Cr3CP in Cmcm / r²SCAN (remark: metallic, and in good metals electrons carry most of the heat) / B/G ratio 1.23 / P-wave velocity VP 6.98 km/s / transverse elastic wave velocity vt 4.36 km/s / Debye velocity 4.81 km/s / TD 638 K / theoretical minimum κL 1.7 W/mK
Pd9Ni8W7(001) surface in Pmmm, ISPIN = 1 / r²SCAN / surface energy σ 1.9 J m⁻²
Ag3NaO2(010) surface in Ibam, half a layer of Ag termination above O, from the bulk band edges / r²SCAN / conduction band minimum below the vacuum level 4.2 eV
Sc2Te3 in Fddd, Fe_{Sc} center, on the 16g position, fractional coordinates 0.12, 0.12, 0.04 / r2SCAN+rVV10 with HSE06 band edges / E_ZPL (electron capture, initial charge 0) 0.43 eV / relaxation energy E_rel (electron capture, initial charge 0) 0.19 eV / average phonon energy ⟨ħω⟩ for electron trapping at a defect of charge 0 20 meV / lower-bound Huang-Rhys factor for capture of an electron by the defect with charge 0 9.5 / classical nonradiative multiphonon (NMP) barrier for electron capture in charge state 0 0.08 eV / free-to-bound emission peak (radiative electron capture, initial q = 0) 0.24 eV
glassy 75SiO2·8.7Al2O3·16.3TiO2 / r2SCAN+rVV10 (remark: a learned potential made the glass) / volumetric mass density 2.42 g/cc
Rh3Se8 in R-3 / r²SCAN / modulus of rigidity (G) 54.1 GPa / Young's modulus 135 GPa / Poisson's coefficient ν 0.24 / crystal density 7.16 g/cc / bulk modulus 87.7 GPa / A^U 0.41
Al2CO in Pna2_1 / r²SCAN / c-axis hole effective mass 0.76 mₑ / mh* along b 2.0 mₑ / m*h,a 2.1 mₑ
C21H13CdNO4 in P-1, (100) surface, ending in H (out of C2H) over 2 C (out of C2H) and C2OH, from the bulk band edges / r2SCAN+rVV10 / conduction band minimum below the vacuum level 3.4 eV
Zn3Sb2P4 in P-1 / r2SCAN+rVV10 / ΔHf -0.2 eV atom⁻¹
indium-gallium-zinc-oxygen glass (14.3 at.% In, 14.3 at.% Ga, 14.3 at.% Zn and 57.1 at.% O), S_O, mean over sites / HSE (remark: this method failed its lab check; a learned potential made the glass) / U_eff (q = +1) -1.54 eV
IrNiSi2 in Pmm2 / r²SCAN / unscreened free-electron (Drude) plasma energy 4.80 eV / minimum unscreened plasma energy over polarizations 3.84 eV / energy of the lowest-lying plasmon 22.64 eV / absorptance averaged over the solar spectrum in the opaque limit 50 % / visible light transmission (VLT) through a 10 nm film 22 % / width of the hyperbolic frequency range 0.07 eV
In5AgAuPd5 in Cm, (100) plane strained biaxially by -0.5% / WC / D(E) averaged from about 0.4 eV below to about 0.4 eV above EF 0.377 states/eV per atom